Calculated properties

1. zirconium telluride (ZrTe4) (P4/mcc, No. 124), temperature: 600: Boltzmann equation in the hybrid HSE06 (remark: without scattering by electrons; metallic, and in good metals electrons carry most of the heat; the lattice part leaves out scattering by electrons, so may be too high) direction-averaged lattice thermal conductivity κ_lat at 600 K from the HSE06 phonon BTE 2.25 W/(m K), lattice contribution to the thermal conductivity at 600 K, minimized over direction (Boltzmann equation, HSE06 hybrid functional) 1.84 W/(m K), HSE06 Boltzmann-transport lattice thermal conductivity anisotropy (highest/lowest direction) at 600 K 1.66